Computed values

intermetallic Nb5Cr4Fe (space group No. 123) | r2SCAN meta-GGA | average atomic basin volume of niobium from Bader analysis 15.6 Å³ | average atomic basin volume of chromium from Bader analysis 13.9 Å³ | average atomic basin volume of iron from Bader analysis 14.7 Å³
RhPtGe2 (space group P21/m) | r2SCAN meta-GGA | average atomic basin volume of rhodium from Bader analysis 16.4 Å³ | average atomic basin volume of platinum from Bader analysis 19.3 Å³ | average atomic basin volume of germanium from Bader analysis 13.6 Å³
KCuCoCl5 (space group C2/c) | r2SCAN+U+rVV10 | average atomic basin volume of potassium from Bader analysis 20.8 Å³ | average atomic basin volume of copper from Bader analysis 11.1 Å³ | average atomic basin volume of cobalt from Bader analysis 12.7 Å³ | average atomic basin volume of chlorine from Bader analysis 29.6 Å³
C6H4AgN3O3 (space group No. 2) | r2SCAN+rVV10 | average atomic basin volume of silver from Bader analysis 18.8 Å³ | average atomic basin volume of carbon from Bader analysis 7.1 Å³ | average atomic basin volume of oxygen from Bader analysis 14.7 Å³ | average atomic basin volume of nitrogen from Bader analysis 14.4 Å³ | average atomic basin volume of hydrogen from Bader analysis 3.7 Å³
Lu2TlC (space group P63/mmc) | r2SCAN meta-GGA | average atomic basin volume of lutetium from Bader analysis 15.2 Å³ | average atomic basin volume of thallium from Bader analysis 35.3 Å³ | average atomic basin volume of carbon from Bader analysis 18.2 Å³
V4Cr2Al3C3 (space group C2/c) | r2SCAN meta-GGA | average atomic basin volume of vanadium from Bader analysis 10.0 Å³ | average atomic basin volume of chromium from Bader analysis 11.3 Å³ | average atomic basin volume of aluminum from Bader analysis 15.7 Å³ | average atomic basin volume of carbon from Bader analysis 10.1 Å³
rubidium molybdenum sulfide (RbMo3S3) (space group No. 176) | r2SCAN meta-GGA | average atomic basin volume of rubidium from Bader analysis 28.0 Å³ | average atomic basin volume of molybdenum from Bader analysis 14.2 Å³ | average atomic basin volume of sulfur from Bader analysis 29.4 Å³
silver gold antimonide (Ag5Au4Sb) (space group No. 2) | r2SCAN meta-GGA | average atomic basin volume of silver from Bader analysis 16.4 Å³ | average atomic basin volume of gold from Bader analysis 19.8 Å³ | average atomic basin volume of antimony from Bader analysis 20.0 Å³
Pd4Al3Si (space group R3) | r2SCAN meta-GGA | average atomic basin volume of palladium from Bader analysis 20.3 Å³ | average atomic basin volume of aluminum from Bader analysis 6.5 Å³ | average atomic basin volume of silicon from Bader analysis 13.0 Å³
La2Au3Ge (space group Pmm2) | r2SCAN meta-GGA | average atomic basin volume of lanthanum from Bader analysis 21.7 Å³ | average atomic basin volume of gold from Bader analysis 26.1 Å³ | average atomic basin volume of germanium from Bader analysis 22.4 Å³
RhCuGa6 (space group Cmmm) | r2SCAN meta-GGA | average atomic basin volume of rhodium from Bader analysis 18.4 Å³ | average atomic basin volume of copper from Bader analysis 13.1 Å³ | average atomic basin volume of gallium from Bader analysis 17.4 Å³
Ba5 Ge2 Te2 (space group No. 64) | r2SCAN+rVV10 | average atomic basin volume of barium from Bader analysis 30.6 Å³ | average atomic basin volume of germanium from Bader analysis 42.5 Å³ | average atomic basin volume of tellurium from Bader analysis 52.5 Å³
zinc aluminum antimonide (ZnAlSb2) (space group No. 122) | r2SCAN+rVV10 | average atomic basin volume of zinc from Bader analysis 18.9 Å³ | average atomic basin volume of aluminum from Bader analysis 10.9 Å³ | average atomic basin volume of antimony from Bader analysis 41.7 Å³
intermetallic Zr2RhPd5 (space group No. 55) | r2SCAN meta-GGA | average atomic basin volume of zirconium from Bader analysis 12.4 Å³ | average atomic basin volume of rhodium from Bader analysis 17.2 Å³ | average atomic basin volume of palladium from Bader analysis 16.9 Å³
magnesium palladium telluride (Mg2Pd9Te) (space group No. 123) | r2SCAN meta-GGA | average atomic basin volume of magnesium from Bader analysis 5.4 Å³ | average atomic basin volume of palladium from Bader analysis 17.6 Å³ | average atomic basin volume of tellurium from Bader analysis 18.4 Å³
magnesium zinc oxide (MgZn2O3) (space group No. 9) | r2SCAN meta-GGA | average atomic basin volume of magnesium from Bader analysis 5.0 Å³ | average atomic basin volume of zinc from Bader analysis 10.7 Å³ | average atomic basin volume of oxygen from Bader analysis 14.8 Å³